PbNa₄Ge₂S₆ in C2, No. 5
functional: r2SCAN shifted to the HSE06 gap
static refractive index n(0): 2.30
high-frequency dielectric constant: 5.29
refractive index n (λ = 589 nm): 2.44
double refraction at long wavelengths: 0.074
birefringence Δn at 589 nm: 0.062
constringence: 11

CrSr₅N₅ in C2/m, No. 12
functional: r2SCAN shifted to the HSE06 gap
static refractive index n(0): 3.02
high-frequency dielectric constant: 9.11
refractive index n (λ = 589 nm): 2.51
double refraction at long wavelengths: 0.736
birefringence Δn at 589 nm: 0.642
optical absorption edge at 1 μm⁻¹ (direct transitions only): 0.77 eV

BiCaO₃ in R3, No. 146
functional: r2SCAN shifted to the HSE06 gap
static refractive index n(0): 2.14
high-frequency dielectric constant: 4.58
refractive index n (λ = 589 nm): 2.25
double refraction at long wavelengths: 0.109
birefringence Δn at 589 nm: 0.147
constringence: 9.4

Ca2Pt3O8 in C2/m
functional: r2SCAN shifted to the HSE06 gap
static refractive index n(0): 2.24
high-frequency dielectric constant: 5.00
refractive index n (λ = 589 nm): 2.32
double refraction at long wavelengths: 0.218
birefringence Δn at 589 nm: 0.243
constringence: 19

C15H18O3 in C2
functional: r2SCAN+rVV10 shifted to the HSE06 gap
static refractive index n(0): 1.72
high-frequency dielectric constant: 2.97
refractive index n (λ = 589 nm): 1.76
double refraction at long wavelengths: 0.319
birefringence Δn at 589 nm: 0.381
constringence: 23

Rb3VOF5 in I4mm
functional: r2SCAN+U shifted to the HSE06 gap
static refractive index n(0): 1.51
high-frequency dielectric constant: 2.28
refractive index n (λ = 589 nm): 1.52
double refraction at long wavelengths: 0.127
birefringence Δn at 589 nm: 0.138
constringence: 59

AgBaPoF in P4/nmm, No. 129
functional: r2SCAN shifted to the HSE06 gap with spin–orbit coupling
static refractive index n(0): 2.70
high-frequency dielectric constant: 7.28
refractive index n (λ = 589 nm): 3.04
double refraction at long wavelengths: 0.150
birefringence Δn at 589 nm: 0.143
optical absorption edge at 1 μm⁻¹ (direct transitions only): 1.19 eV

C₂₄H₃₄CoN₂O₁₀ in P1̄, No. 2
functional: r2SCAN+rVV10 shifted to the HSE06 gap
static refractive index n(0): 1.61
high-frequency dielectric constant: 2.59
refractive index n (λ = 589 nm): 1.63
double refraction at long wavelengths: 0.153
birefringence Δn at 589 nm: 0.161
constringence: 55

SrGeOSe₂ in P2₁2₁2₁, No. 19
functional: r2SCAN shifted to the HSE06 gap
static refractive index n(0): 2.16
high-frequency dielectric constant: 4.69
refractive index n (λ = 589 nm): 2.26
double refraction at long wavelengths: 0.164
birefringence Δn at 589 nm: 0.192
constringence: 16

Pb₂O₂HI in C2/m, No. 12
functional: r2SCAN shifted to the HSE06 gap with spin–orbit coupling
static refractive index n(0): 2.19
high-frequency dielectric constant: 4.80
refractive index n (λ = 589 nm): 2.35
double refraction at long wavelengths: 0.306
birefringence Δn at 589 nm: 0.419
optical absorption edge at 1 μm⁻¹ (direct transitions only): 2.82 eV

V₃O₅F in Pm, No. 6
functional: r2SCAN+U shifted to the HSE06 gap
static refractive index n(0): 3.12
high-frequency dielectric constant: 9.73
refractive index n (λ = 589 nm): 2.55
double refraction at long wavelengths: 0.566
birefringence Δn at 589 nm: 1.559
optical absorption edge at 1 μm⁻¹ (direct transitions only): 1.10 eV

FrClF₄ in Immm, No. 71
functional: r2SCAN shifted to the HSE06 gap
static refractive index n(0): 1.67
high-frequency dielectric constant: 2.78
refractive index n (λ = 589 nm): 1.69
double refraction at long wavelengths: 0.342
birefringence Δn at 589 nm: 0.371
constringence: 36

BiSbCl in C2/m, No. 12
functional: r2SCAN shifted to the HSE06 gap with spin–orbit coupling
static refractive index n(0): 4.01
high-frequency dielectric constant: 16.0
refractive index n (λ = 589 nm): 4.01
double refraction at long wavelengths: 0.958
birefringence Δn at 589 nm: 0.573
optical absorption edge at 1 μm⁻¹ (direct transitions only): 0.66 eV

Al₂CuAsSe₂ in I4̄m2, No. 119
functional: r2SCAN shifted to the HSE06 gap
static refractive index n(0): 2.61
high-frequency dielectric constant: 6.80
refractive index n (λ = 589 nm): 2.81
double refraction at long wavelengths: 0.050
birefringence Δn at 589 nm: 0.112
optical absorption edge at 1 μm⁻¹ (direct transitions only): 1.95 eV

PmPdSb in F-43m
functional: r2SCAN+rVV10 shifted to the HSE06 gap
remark: 4f levels left out
static refractive index n(0): 3.92
high-frequency dielectric constant: 15.4
refractive index n (λ = 589 nm): 4.34
optical absorption edge at 1 μm⁻¹ (direct transitions only): 1.39 eV
calculated absorption threshold measured from the band-gap energy: 0.93 eV
optical absorption edge at 10 μm⁻¹ (direct transitions only): 1.47 eV

NpCsF₈ in P4/nmm, No. 129
functional: r2SCAN shifted to the HSE06 gap with spin–orbit coupling
static refractive index n(0): 1.82
high-frequency dielectric constant: 3.29
refractive index n (λ = 589 nm): 1.93
double refraction at long wavelengths: 0.014
birefringence Δn at 589 nm: 0.014
constringence: 6.3

C12H18Mn3N4O18 in P-1
functional: r2SCAN+U+rVV10 shifted to the HSE06 gap
static refractive index n(0): 1.72
high-frequency dielectric constant: 2.95
refractive index n (λ = 589 nm): 1.76
double refraction at long wavelengths: 0.329
birefringence Δn at 589 nm: 0.364
optical absorption edge at 1 μm⁻¹ (direct transitions only): 2.67 eV

BiSb₃Se₆ in P2₁/m, No. 11
functional: r2SCAN shifted to the HSE06 gap with spin–orbit coupling
static refractive index n(0): 4.16
high-frequency dielectric constant: 17.3
refractive index n (λ = 589 nm): 4.82
double refraction at long wavelengths: 0.597
birefringence Δn at 589 nm: 0.644
optical absorption edge at 1 μm⁻¹ (direct transitions only): 0.85 eV

Mg(NH₃)(H₅BN)₂ (magnesium amidoborane monoammoniate) in P2₁/c, No. 14
functional: r2SCAN+rVV10 shifted to the HSE06 gap
static refractive index n(0): 1.58
high-frequency dielectric constant: 2.50
refractive index n (λ = 589 nm): 1.60
double refraction at long wavelengths: 0.012
birefringence Δn at 589 nm: 0.013
constringence: 56

BaSr2Sn3O9 in C2
functional: r2SCAN shifted to the HSE06 gap
static refractive index n(0): 1.95
high-frequency dielectric constant: 3.80
refractive index n (λ = 589 nm): 1.99
double refraction at long wavelengths: 0.015
birefringence Δn at 589 nm: 0.015
constringence: 29

NaRbCs₄Sb₂ in P6̄m2, No. 187
functional: r2SCAN+rVV10 shifted to the HSE06 gap
static refractive index n(0): 2.61
high-frequency dielectric constant: 6.83
refractive index n (λ = 589 nm): 3.17
double refraction at long wavelengths: 0.040
birefringence Δn at 589 nm: 0.062
optical absorption edge at 1 μm⁻¹ (direct transitions only): 1.18 eV

Ca₂TlRbF₆ in Fm3̄m, No. 225
functional: r2SCAN shifted to the HSE06 gap with spin–orbit coupling
static refractive index n(0): 1.58
high-frequency dielectric constant: 2.49
refractive index n (λ = 589 nm): 1.60
constringence: 44
optical absorption edge at 1 μm⁻¹ (direct transitions only): 6.20 eV
calculated absorption threshold measured from the band-gap energy: 0.01 eV

Ag₂SrF₁₁ in I4/mcm, No. 140
functional: r2SCAN shifted to the HSE06 gap
static refractive index n(0): 2.28
high-frequency dielectric constant: 5.21
refractive index n (λ = 589 nm): 1.98
double refraction at long wavelengths: 0.542
birefringence Δn at 589 nm: 0.230
optical absorption edge at 1 μm⁻¹ (direct transitions only): 1.80 eV

Tl2Hg(SeO3)2 in R-3m
functional: r2SCAN shifted to the HSE06 gap
static refractive index n(0): 2.10
high-frequency dielectric constant: 4.43
refractive index n (λ = 589 nm): 2.18
double refraction at long wavelengths: 0.083
birefringence Δn at 589 nm: 0.081
constringence: 21

NbTlO₄ in P2/c, No. 13
functional: r2SCAN shifted to the HSE06 gap
static refractive index n(0): 2.31
high-frequency dielectric constant: 5.33
refractive index n (λ = 589 nm): 2.41
double refraction at long wavelengths: 0.143
birefringence Δn at 589 nm: 0.171
constringence: 17

Mg₂BiLi₃O₆ in C2/m, No. 12
functional: r2SCAN shifted to the HSE06 gap
static refractive index n(0): 1.89
high-frequency dielectric constant: 3.57
refractive index n (λ = 589 nm): 1.94
double refraction at long wavelengths: 0.060
birefringence Δn at 589 nm: 0.065
constringence: 24

RhNiRb₂F₆ in I4/mmm, No. 139
functional: r2SCAN+U shifted to the HSE06 gap
static refractive index n(0): 1.64
high-frequency dielectric constant: 2.68
refractive index n (λ = 589 nm): 1.67
double refraction at long wavelengths: 0.024
birefringence Δn at 589 nm: 0.049
constringence: 17

KSrY(BO3)2 in P21/m
functional: r2SCAN shifted to the HSE06 gap
static refractive index n(0): 1.70
high-frequency dielectric constant: 2.87
refractive index n (λ = 589 nm): 1.71
double refraction at long wavelengths: 0.060
birefringence Δn at 589 nm: 0.063
constringence: 59

Tl2AgScCl6 in I4/m
functional: r2SCAN+rVV10 shifted to the HSE06 gap
static refractive index n(0): 1.96
high-frequency dielectric constant: 3.85
refractive index n (λ = 589 nm): 2.01
double refraction at long wavelengths: 0.017
birefringence Δn at 589 nm: 0.017
constringence: 28

BeGeP₂ in I4̄2d, No. 122
functional: r2SCAN shifted to the HSE06 gap
static refractive index n(0): 3.04
high-frequency dielectric constant: 9.25
refractive index n (λ = 589 nm): 3.32
double refraction at long wavelengths: 0.032
birefringence Δn at 589 nm: 0.044
optical absorption edge at 1 μm⁻¹ (direct transitions only): 2.87 eV

SnPbCd₂Rb₄ in Amm2, No. 38
functional: r2SCAN shifted to the HSE06 gap with spin–orbit coupling
static refractive index n(0): 3.36
high-frequency dielectric constant: 11.3
refractive index n (λ = 589 nm): 3.72
double refraction at long wavelengths: 0.700
birefringence Δn at 589 nm: 1.914
optical absorption edge at 1 μm⁻¹ (direct transitions only): 0.74 eV

RbPb2NpBr8 in P2/m
functional: r2SCAN+rVV10 shifted to the HSE06 gap
static refractive index n(0): 1.93
high-frequency dielectric constant: 3.73
refractive index n (λ = 589 nm): 2.00
double refraction at long wavelengths: 0.065
birefringence Δn at 589 nm: 0.081
constringence: 18